Calculated properties

Q: What does r²SCAN give for a-Si0.93Mg0.07O0.25N1.12 (remark: a learned potential made the glass)?
A: The static dielectric constant is 8.168.

Q: What does r²SCAN give for a-HfO2-SiO2-Nb2O5 (40.8 mol% SiO2 and 4.7 mol% Nb2O5, balance HfO2) (remark: a learned potential made the glass)?
A: The static dielectric constant is 11.291.

Q: What does r²SCAN give for a-TiO2-Al2O3-HfO2 (29.4 mol% HfO2 and 22.7 mol% Al2O3, balance TiO2) (remark: a learned potential made the glass)?
A: The static dielectric constant is 17.000.

Task: estimate the r²SCAN result for a-Si0.46C0.44H0.1 (2.535 g/cc) (remark: a learned potential made the glass).
Answer: static dielectric constant 10.8

Task: estimate the r²SCAN result for a-In2O3-SiO2-Ga2O3 (42.5 mol% SiO2 and 11 mol% Ga2O3, balance In2O3) (remark: a learned potential made the glass).
Answer: static dielectric constant 13.026

Q: What does r²SCAN give for a-Hf0.76Zr0.14Ti0.1O2 (remark: a learned potential made the glass)?
A: The static dielectric constant is 19.968.

Q: What does r²SCAN give for a-Zn0.51Sn0.49O1.49 (remark: a learned potential made the glass)?
A: The static dielectric constant is 14.018.

Q: What does r²SCAN give for amorphous Al2O3/ZrO2-doped HfO2 (15.6 mol% Al2O3 and 6.9 mol% ZrO2) (remark: a learned potential made the glass)?
A: The static dielectric constant is 18.2.

Q: What does r2SCAN+rVV10 give for a-Se67Te18Ge15 (remark: a learned potential made the glass)?
A: The static dielectric constant is 13.1.

Q: What does r²SCAN give for a-B2O3-Al2O3-P2O5-SiO2 (26.6 mol% Al2O3, 16.5 mol% SiO2 and 12.8 mol% P2O5, balance B2O3) (remark: a learned potential made the glass)?
A: The static dielectric constant is 4.267.

Task: estimate the r²SCAN result for amorphous SiO2/In2O3-doped Ga2O3 (16.5 mol% SiO2 and 7.3 mol% In2O3) (remark: a learned potential made the glass).
Answer: static dielectric constant 10.769

Q: What does r²SCAN give for a-HfO2-Ta2O5-SiO2 (14.9 mol% Ta2O5 and 10.3 mol% SiO2, balance HfO2) (remark: a learned potential made the glass)?
A: The static dielectric constant is 17.354.